Computed values

Q: What does r2SCAN give for ScMg3Ir8 in P3m1?
A: The plasma frequency is 3.95 eV, the rms Fermi velocity is 4.16 ×10⁵ m/s, the resistivity times mean free path is 13.8 ×10⁻¹⁶ Ω m², the lowest plasma frequency is 3.43 eV, the highest plasma frequency is 4.19 eV and the resistivity times mean free path along best axis is 12.7 ×10⁻¹⁶ Ω m².

Task: estimate the r2SCAN result for Na3YbF7 in Cm.
Answer: plasma frequency 0.25 eV, rms Fermi velocity 0.57 ×10⁵ m/s, resistivity times mean free path 458 ×10⁻¹⁶ Ω m², lowest plasma frequency 0.17 eV, highest plasma frequency 0.33 eV and resistivity times mean free path along best axis 291 ×10⁻¹⁶ Ω m²

Q: What does r2SCAN give for Rh5Pt7 in C2/m?
A: The plasma frequency is 6.43 eV, the rms Fermi velocity is 3.98 ×10⁵ m/s, the resistivity times mean free path is 5.47 ×10⁻¹⁶ Ω m², the lowest plasma frequency is 6.04 eV, the highest plasma frequency is 6.63 eV and the resistivity times mean free path along best axis is 5.23 ×10⁻¹⁶ Ω m².

Task: estimate the r2SCAN+rVV10 result for ThSbSe in P4/nmm.
Answer: plasma frequency 4.53 eV, rms Fermi velocity 7.03 ×10⁵ m/s, resistivity times mean free path 18.4 ×10⁻¹⁶ Ω m², lowest plasma frequency 1.33 eV, highest plasma frequency 5.47 eV and resistivity times mean free path along best axis 13.0 ×10⁻¹⁶ Ω m²